Calculated properties

formula; space group; theory; cell volume [Å³]; number of atoms in the cell
Th2N2S; P-3m1; DFT (PBEsol); 94.07; 5